cubic PaTl$_3$ (Pm$\bar{3}$m, #221) by r2SCAN meta-GGA -> magnetic moment 0.00 μB per formula unit
trigonal Sc$_2$RhTe$_6$ (P$\bar{3}$1m, #162) by rev-vdW-DF2 -> net magnetic moment per f.u. 0.00 μB
orthorhombic Na$_3$AlAs$_2$ (Ibam, #72) by HSEsol -> total spin moment per formula unit 0.00 μB
Ba5As3 (P63/mcm) by r2SCAN meta-GGA (remark: the magnetic order is undecided) -> total spin moment 1.00 μB/formula unit
hexagonal Ba$_3$ZnIr$_2$O$_9$ (P6$_3$/mmc, #194) by r2SCAN meta-GGA -> net magnetic moment per f.u. 0.00 μB
monoclinic Pd$_6$Co (C2/m, #12) by DFT (PBEsol) (remark: another spin order may be lower) -> total magnetic moment per formula unit 4.22 μB
rhombohedral Pb$_4$SnTeS$_4$ (R3m, #160) by r2SCAN meta-GGA -> total spin moment 0.00 μB per formula unit
monoclinic AlNbO$_4$ by r2SCAN+rVV10 -> magnetic moment 0.00 μB per formula unit
monoclinic KNa$_3$Mg$_4$F$_{12}$ (Pm, #6) by r2SCAN meta-GGA -> total magnetic moment 0.00 μB per formula unit
rhombohedral FePtO$_3$ (R$\bar{3}$, #148) by DFT-LDA (remark: not the ground state) -> total spin moment per formula unit 0.00 μB
monoclinic NaMnTe$_2$ (Pc, #7) by r2SCAN meta-GGA -> magnetic moment per formula unit 0.00 μB
La₃SmAl₂ (P2₁/m) by r2SCAN meta-GGA (remark: 4f moments left out) -> total magnetic moment 0.00 μB per formula unit
hexagonal MnFeSi (P$\bar{6}$2m, #189) by r2SCAN meta-GGA -> net magnetic moment 4.97 μB per formula unit
hexagonal Hf$_2$V$_3$Al (P6$_3$/mmc, #194) by DFT (PBE) -> magnetic moment per formula unit 0.00 μB
(N2)(N2O4) (P21/c) by r2SCAN+rVV10 -> total magnetic moment per formula unit 0.00 μB
MoReSe4 (P-6m2) by PBE+D3(BJ) -> total magnetic moment 0.23 μB per formula unit
Na3Ni2PtO6 (C2/m) by r2SCAN+U -> M$_{tot}$ 3.0 μB per formula unit
triclinic Na$_3$Ni$_5$O$_{10}$ (P$\bar{1}$, #2) by r2SCAN+U -> magnetic moment per formula unit 0.00 μB
PdNi2 (Immm) by LAK -> net moment per formula unit 2.02 μB
monoclinic Cu$_2$CoSiSe$_2$Te$_2$ (C2, #5) by mBEEF (remark: not the ground state) -> magnetic moment per formula unit 3.00 μB
CoCuHg2 (P4/mmm) by BLYP (remark: another spin order may be lower) -> total spin moment 1.14 μB per formula unit
SbTe3 (P4/mmm) by r2SCAN+rVV10 -> total spin moment 0.00 μB per formula unit
monoclinic RbCrCl$_3$ (C2/c, #15) by r2SCAN+U+rVV10 -> M$_{tot}$ 0.00 μB per formula unit
rock-salt NpP by r2SCAN meta-GGA -> net magnetic moment 3.81 μB per formula unit